First-principles data

Mg2HgGe (Fm-3m) by DFT-r2SCAN => E above hull 121 meV/atom, crystal binding energy relative to isolated atoms 2.08 eV/atom, DOS at EF 0.23 per eV per atom, bare electronic specific heat coefficient γ 2.16 mJ/(mol K²), mass density 6.69 g/cm3, E_form (SOC) -0.166 eV/atom
Zr2MoPd (P4/mmm) by PBEsol+DMFT => electronic heat capacity coefficient 6.604 mJ/(mol K²)
TiPt2, (010) slab, ~8 Å thick by PBEsol+DMFT => electronic heat capacity coefficient 11.205 mJ/(mol K²)
chalcopyrite cadmium tin arsenide (CdSnAs2) by r2SCAN+rVV10 => E above hull 0.0 meV/atom, crystal binding energy relative to isolated atoms 2.91 eV/atom, DOS at EF 0.001 per eV per atom, bare electronic specific heat coefficient γ 0.012 mJ/(mol K²), mass density 5.65 g/cm3, E_form (SOC) -0.180 eV/atom; vs experiment: density = 5.72 g/cm³ (chalcopyrite), formation enthalpy = -60.7 kJ/mol
Y2CuSb (Amm2) by DFT-r2SCAN => E above hull 53 meV/atom, crystal binding energy relative to isolated atoms 4.44 eV/atom, DOS at EF 0.47 per eV per atom, bare electronic specific heat coefficient γ 4.44 mJ/(mol K²), mass density 6.13 g/cm3, E_form (SOC) -0.767 eV/atom
CoCuAl2 (P4/mmm), on the lattice of TiCuAl2 by PBEsol+DMFT => electronic heat capacity coefficient 12.292 mJ/(mol K²)
AgIn2 with Au substituted for 2 of the 8 Ag atoms and Al for 6 of the 16 In atoms by DFT-r2SCAN (remark: it fails the test of stability) => volume change on formation from the elements -0.279 %, formation enthalpy ΔHf -0.0290 eV/atom, energy relative to competing phases 0.12 eV/atom
ZnRh7 (Fm-3m) by PBEsol+DMFT => electronic heat capacity coefficient 22.856 mJ/(mol K²)
LaNi2Ge (R-3m) by PBEsol+DMFT => electronic heat capacity coefficient 7.724 mJ/(mol K²)
Yb3Ni (Pnma) by DFT-r2SCAN => E above hull 0.0 meV/atom, crystal binding energy relative to isolated atoms 2.86 eV/atom, DOS at EF 0.89 per eV per atom, bare electronic specific heat coefficient γ 8.36 mJ/(mol K²), mass density 9.21 g/cm3, E_form (SOC) -0.202 eV/atom
Y2Pt3CuGa4 (P-4m2) by DFT-r2SCAN => E above hull 24 meV/atom, crystal binding energy relative to isolated atoms 4.97 eV/atom, DOS at EF 0.52 per eV per atom, bare electronic specific heat coefficient γ 12.2 mJ/(mol K²), mass density 10.15 g/cm3, E_form (SOC) -0.903 eV/atom
Co2Au3In2Bi (Pmm2), at 12 GPa by PBEsol+DMFT => electronic heat capacity coefficient 35.192 mJ/(mol K²)
SrIrIn6 (P4/mmm) by DFT-r2SCAN => E above hull 23 meV/atom, crystal binding energy relative to isolated atoms 3.28 eV/atom, DOS at EF 0.32 per eV per atom, bare electronic specific heat coefficient γ 6.08 mJ/(mol K²), mass density 7.84 g/cm3, E_form (SOC) -0.365 eV/atom
Ba2SrTeO6 (R-3) by r2SCAN, harmonic => edge wavenumber ratio ν_high/ν_low for the first gap in the r2SCAN lattice vibration spectrum (1 in the absence of a gap) 1.04, zero-point energy (ZPE) calculated with r2SCAN 55.0 meV/atom, r2SCAN phonon entropy Sph(298 K) 262 J/(mol K)
Ga2GeO4 (Ama2) by DFT-r2SCAN => constant-volume heat capacity at 50 K 26.6 J/(mol K), constant-volume heat capacity at 100 K 62.3 J/(mol K), constant-volume heat capacity at 200 K 107.8 J/(mol K), constant-volume heat capacity at 298 K 133.0 J/(mol K), constant-volume heat capacity at 600 K 161.0 J/(mol K), constant-volume heat capacity at 1000 K 169.4 J/(mol K)
La6PtGa2 (P-62m) by DFT-r2SCAN => E above hull 31 meV/atom, crystal binding energy relative to isolated atoms 4.50 eV/atom, DOS at EF 0.67 per eV per atom, bare electronic specific heat coefficient γ 14.22 mJ/(mol K²), mass density 7.28 g/cm3, E_form (SOC) -0.610 eV/atom
CsCl-type RbI (Pm-3m) by r2SCAN+rVV10, harmonic, at constant volume => Cv (r2SCAN, harmonic, T = 298 K) 49.6 J/(mol K); vs experiment: RbI (Fm-3m): heat capacity = 53.2 J/(mol K) (298 K)
VPd6Au2 (C2/m), shear strain of +4.5% between the [001] and [010] directions by PBEsol+DMFT => electronic heat capacity coefficient 43.443 mJ/(mol K²)
AuAl2:Zn (7 Zn_Al per 14 Al sites) by DFT-r2SCAN => volume change on formation from the elements 13.6 %, formation enthalpy ΔHf -0.315 eV/atom, energy relative to competing phases 0.024 eV/atom
Ca2BiMnO6 (Cmc21) by r2SCAN+U => constant-volume heat capacity at 50 K 38 J/(mol K), constant-volume heat capacity at 100 K 93 J/(mol K), constant-volume heat capacity at 200 K 163 J/(mol K), constant-volume heat capacity at 298 K 197 J/(mol K), constant-volume heat capacity at 600 K 233 J/(mol K), constant-volume heat capacity at 1000 K 243 J/(mol K)
Sc4Au5Zn (P4/mmm) by DFT-r2SCAN => E above hull 53 meV/atom, crystal binding energy relative to isolated atoms 4.22 eV/atom, DOS at EF 0.48 per eV per atom, bare electronic specific heat coefficient γ 11.2 mJ/(mol K²), mass density 10.96 g/cm3, E_form (SOC) -0.779 eV/atom
YbIn (Pm-3m) by DFT-r2SCAN => constant-volume heat capacity at 50 K 32.0 J/(mol K), constant-volume heat capacity at 100 K 44.2 J/(mol K), constant-volume heat capacity at 200 K 48.4 J/(mol K), constant-volume heat capacity at 298 K 49.2 J/(mol K), constant-volume heat capacity at 600 K 49.8 J/(mol K), constant-volume heat capacity at 1000 K 49.8 J/(mol K)
Cd2P3Cl (C2/c) by DFT-r2SCAN => constant-volume heat capacity at 50 K 48.6 J/(mol K), constant-volume heat capacity at 100 K 84.0 J/(mol K), constant-volume heat capacity at 200 K 120.0 J/(mol K), constant-volume heat capacity at 298 K 133.8 J/(mol K), constant-volume heat capacity at 600 K 145.2 J/(mol K), constant-volume heat capacity at 1000 K 148.2 J/(mol K)
Fe2Co3Ga (P-3m1) by r2SCAN, harmonic, at constant volume => Cv (r2SCAN, harmonic, T = 298 K) 135.0 J/(mol K)
LaCu2F6 (C2/m) by DFT-r2SCAN => constant-volume heat capacity at 50 K 56.7 J/(mol K), constant-volume heat capacity at 100 K 120.6 J/(mol K), constant-volume heat capacity at 200 K 181.8 J/(mol K), constant-volume heat capacity at 298 K 202.5 J/(mol K), constant-volume heat capacity at 600 K 218.7 J/(mol K), constant-volume heat capacity at 1000 K 222.3 J/(mol K)
Mn3Ni (Pm-3m) by PBEsol+DMFT (remark: doubtful: the result may owe much to the strain of another method's geometry) => electronic heat capacity coefficient 26.460 mJ/(mol K²)
NbSnSb (Fddd) by DFT-r2SCAN => E above hull 20 meV/atom, crystal binding energy relative to isolated atoms 4.30 eV/atom, DOS at EF 0.37 per eV per atom, bare electronic specific heat coefficient γ 2.64 mJ/(mol K²), mass density 8.31 g/cm3, E_form (SOC) -0.214 eV/atom
MgTlP (R-3m) by r2SCAN+rVV10 => E above hull 55 meV/atom, crystal binding energy relative to isolated atoms 2.99 eV/atom, DOS at EF 0.06 per eV per atom, bare electronic specific heat coefficient γ 0.42 mJ/(mol K²), mass density 5.75 g/cm3, E_form (SOC) -0.387 eV/atom
BaPd12Ge6 (R-3m) by DFT-r2SCAN => E above hull 46 meV/atom, crystal binding energy relative to isolated atoms 4.45 eV/atom, DOS at EF 0.45 per eV per atom, bare electronic specific heat coefficient γ 20.3 mJ/(mol K²), mass density 9.30 g/cm3
Zr2CO (C2/c) by DFT-r2SCAN => E above hull 45 meV/atom, crystal binding energy relative to isolated atoms 7.41 eV/atom, DOS at EF 0.30 per eV per atom, bare electronic specific heat coefficient γ 2.80 mJ/(mol K²), mass density 6.92 g/cm3
BaSr2LaPt (P4/mmm) by DFT-r2SCAN => E above hull 72 meV/atom, crystal binding energy relative to isolated atoms 3.50 eV/atom, DOS at EF 0.78 per eV per atom, bare electronic specific heat coefficient γ 9.15 mJ/(mol K²), mass density 4.90 g/cm3, E_form (SOC) -0.429 eV/atom
CaLaY2As4 (P2/m) by r2SCAN+rVV10 => E above hull 72 meV/atom, crystal binding energy relative to isolated atoms 5.05 eV/atom, DOS at EF 0.47 per eV per atom, bare electronic specific heat coefficient γ 8.88 mJ/(mol K²), mass density 5.19 g/cm3